PbNaSb in P63mc, No. 186, temperature: 300 by self-consistent phonons (a learned potential corrected by r2SCAN+rVV10, on DFT's structure as the potential relaxed it when warm) => lowest static mode wavenumber in the superlattice at 300 K from SCPH using an r2SCAN-corrected machine-learned force field 9 cm⁻¹, SCPH static frequency of the lowest cell-doubling phonon at 300 K with an r2SCAN-corrected MLIP 19 cm⁻¹, lowest static optical phonon frequency at Γ (SCPH, r²SCAN-corrected potential, 300 K) 29 cm⁻¹, anharmonicity metric σA (SCPH, T = 300 K, relaxed with an MLFF corrected to the r2SCAN+rVV10 level) 0.31, SCPH phonon free energy at 300 K using a machine-learned potential corrected to r2SCAN -71.4 meV atom⁻¹, SCPH phonon entropy Sph(300 K) from an ML potential with an r²SCAN correction 145.2 J/(mol K)
Ga3Ca4Si5 in Fmm2, No. 42, temperature: 300 by self-consistent phonons (a learned potential corrected by r2SCAN, on DFT's structure as the potential relaxed it when warm) => lowest static mode wavenumber in the superlattice at 300 K from SCPH using an r2SCAN-corrected machine-learned force field 13 cm⁻¹, SCPH static frequency of the lowest cell-doubling phonon at 300 K with an r2SCAN-corrected MLIP 15 cm⁻¹, lowest static optical phonon frequency at Γ (SCPH, r²SCAN-corrected potential, 300 K) 21 cm⁻¹, σ^A (300 K, SCPH, r²SCAN-corrected MLIP, incl. zero-point motion) 0.39, SCPH phonon free energy at 300 K using a machine-learned potential corrected to r2SCAN -12.7 meV atom⁻¹, SCPH phonon entropy Sph(300 K) from an ML potential with an r²SCAN correction 377 J/(mol K)